DFT results

With r2SCAN+U, we obtain for Ag$_3$CrF$_6$ (R-3c) an entropy of lattice vibrations at 50 K of 58 J/(mol K), an entropy of lattice vibrations at 100 K of 134 J/(mol K), an entropy of lattice vibrations at 200 K of 252 J/(mol K), an entropy of lattice vibrations at 298 K of 336 J/(mol K), an entropy of lattice vibrations at 600 K of 499 J/(mol K) and an entropy of lattice vibrations at 1000 K of 623 J/(mol K).

Calculations on C-type thulium disilicate (Tm2Si2O7) with r2SCAN meta-GGA yield an entropy of lattice vibrations at 50 K of 13 J/(mol K), an entropy of lattice vibrations at 100 K of 50 J/(mol K), an entropy of lattice vibrations at 200 K of 125 J/(mol K), an entropy of lattice vibrations at 298 K of 191 J/(mol K), an entropy of lattice vibrations at 600 K of 343 J/(mol K) and an entropy of lattice vibrations at 1000 K of 473 J/(mol K).

With r2SCAN meta-GGA, we obtain for Sr$_2$Fe$_3$O$_3$S$_2$ (Pbam) an entropy of lattice vibrations at 50 K of 24 J/(mol K), an entropy of lattice vibrations at 100 K of 84 J/(mol K), an entropy of lattice vibrations at 200 K of 197 J/(mol K), an entropy of lattice vibrations at 298 K of 281 J/(mol K), an entropy of lattice vibrations at 600 K of 444 J/(mol K) and an entropy of lattice vibrations at 1000 K of 568 J/(mol K).

Calculations on CsGdS2 (P63/mmc) with r2SCAN+rVV10 yield an entropy of lattice vibrations at 50 K of 22.4 J/(mol K), an entropy of lattice vibrations at 100 K of 58.8 J/(mol K), an entropy of lattice vibrations at 200 K of 114.0 J/(mol K), an entropy of lattice vibrations at 298 K of 150.8 J/(mol K), an entropy of lattice vibrations at 600 K of 218.4 J/(mol K) and an entropy of lattice vibrations at 1000 K of 268.8 J/(mol K).

With r2SCAN meta-GGA, we obtain for YMnAlS$_4$ (Imma) an entropy of lattice vibrations at 50 K of 17.5 J/(mol K), an entropy of lattice vibrations at 100 K of 60.2 J/(mol K), an entropy of lattice vibrations at 200 K of 140.7 J/(mol K), an entropy of lattice vibrations at 298 K of 200.2 J/(mol K), an entropy of lattice vibrations at 600 K of 315.7 J/(mol K) and an entropy of lattice vibrations at 1000 K of 403.2 J/(mol K).

Calculations on InPS4 (I-4) with r2SCAN meta-GGA yield an entropy of lattice vibrations at 50 K of 23.4 J/(mol K), an entropy of lattice vibrations at 100 K of 61.8 J/(mol K), an entropy of lattice vibrations at 200 K of 125.4 J/(mol K), an entropy of lattice vibrations at 298 K of 173.4 J/(mol K), an entropy of lattice vibrations at 600 K of 269.4 J/(mol K) and an entropy of lattice vibrations at 1000 K of 343.8 J/(mol K).

With r2SCAN meta-GGA, we obtain for Cm$_6$HfO$_{12}$ (R-3) an entropy of lattice vibrations at 50 K of 0.30 k_B per atom, an entropy of lattice vibrations at 100 K of 0.93 k_B per atom, an entropy of lattice vibrations at 200 K of 2.13 k_B per atom, an entropy of lattice vibrations at 298 K of 3.08 k_B per atom, an entropy of lattice vibrations at 600 K of 4.99 k_B per atom and an entropy of lattice vibrations at 1000 K of 6.48 k_B per atom.

Calculations on BaPtTeO$_6$ (P312) with r2SCAN meta-GGA yield an entropy of lattice vibrations at 50 K of 18.9 J/(mol K), an entropy of lattice vibrations at 100 K of 54.9 J/(mol K), an entropy of lattice vibrations at 200 K of 124.2 J/(mol K), an entropy of lattice vibrations at 298 K of 183.6 J/(mol K), an entropy of lattice vibrations at 600 K of 315.9 J/(mol K) and an entropy of lattice vibrations at 1000 K of 424.8 J/(mol K).

With r2SCAN meta-GGA, we obtain for Ga(IO3)3 (P63) an entropy of lattice vibrations at 50 K of 30 J/(mol K), an entropy of lattice vibrations at 100 K of 90 J/(mol K), an entropy of lattice vibrations at 200 K of 202 J/(mol K), an entropy of lattice vibrations at 298 K of 291 J/(mol K), an entropy of lattice vibrations at 600 K of 485 J/(mol K) and an entropy of lattice vibrations at 1000 K of 641 J/(mol K).

With r2SCAN meta-GGA, we obtain for AgAuGa$_2$O$_4$ (P-6m2) an entropy of lattice vibrations at 50 K of 16.8 J/(mol K), an entropy of lattice vibrations at 100 K of 52.8 J/(mol K), an entropy of lattice vibrations at 200 K of 121.6 J/(mol K), an entropy of lattice vibrations at 298 K of 179.2 J/(mol K), an entropy of lattice vibrations at 600 K of 301.6 J/(mol K) and an entropy of lattice vibrations at 1000 K of 399.2 J/(mol K).

Calculations on ZnH4C4O4 (C2/c) with r2SCAN meta-GGA yield an entropy of lattice vibrations at 50 K of 21 J/(mol K), an entropy of lattice vibrations at 100 K of 57 J/(mol K), an entropy of lattice vibrations at 200 K of 121 J/(mol K), an entropy of lattice vibrations at 298 K of 172 J/(mol K), an entropy of lattice vibrations at 600 K of 299 J/(mol K) and an entropy of lattice vibrations at 1000 K of 422 J/(mol K).

With r2SCAN meta-GGA, we obtain for Nb$_3$Ni$_3$C (Fd-3m) an entropy of lattice vibrations at 50 K of 15.4 J/(mol K), an entropy of lattice vibrations at 100 K of 61.6 J/(mol K), an entropy of lattice vibrations at 200 K of 142.8 J/(mol K), an entropy of lattice vibrations at 298 K of 200.9 J/(mol K), an entropy of lattice vibrations at 600 K of 314.3 J/(mol K) and an entropy of lattice vibrations at 1000 K of 401.1 J/(mol K).

Calculations on ordered Ba$_{0.5}$Sr$_{0.5}$Te$_2$ (P4/nbm) with r2SCAN+rVV10 yield an entropy of lattice vibrations at 50 K of 30.0 J/(mol K), an entropy of lattice vibrations at 100 K of 68.4 J/(mol K), an entropy of lattice vibrations at 200 K of 115.8 J/(mol K), an entropy of lattice vibrations at 298 K of 144.9 J/(mol K), an entropy of lattice vibrations at 600 K of 196.5 J/(mol K) and an entropy of lattice vibrations at 1000 K of 234.6 J/(mol K).

Calculations on Cs$_4$Mn$_2$PdF$_{12}$ (I4$_1$/amd) with r2SCAN+U yield an entropy of lattice vibrations at 50 K of 97 J/(mol K), an entropy of lattice vibrations at 100 K of 245 J/(mol K), an entropy of lattice vibrations at 200 K of 467 J/(mol K), an entropy of lattice vibrations at 298 K of 625 J/(mol K), an entropy of lattice vibrations at 600 K of 933 J/(mol K) and an entropy of lattice vibrations at 1000 K of 1170 J/(mol K).

With r2SCAN+U, we obtain for BaMn(PO$_4$)$_2$ (P-3) an entropy of lattice vibrations at 50 K of 14 J/(mol K), an entropy of lattice vibrations at 100 K of 52 J/(mol K), an entropy of lattice vibrations at 200 K of 131 J/(mol K), an entropy of lattice vibrations at 298 K of 200 J/(mol K), an entropy of lattice vibrations at 600 K of 362 J/(mol K) and an entropy of lattice vibrations at 1000 K of 502 J/(mol K).

With r2SCAN+U, we obtain for O'3-NaNiO2 (C2/m) an entropy of lattice vibrations at 50 K of 1.6 J/(mol K), an entropy of lattice vibrations at 100 K of 11.6 J/(mol K), an entropy of lattice vibrations at 200 K of 41.2 J/(mol K), an entropy of lattice vibrations at 298 K of 68.8 J/(mol K), an entropy of lattice vibrations at 600 K of 129.2 J/(mol K) and an entropy of lattice vibrations at 1000 K of 178.0 J/(mol K).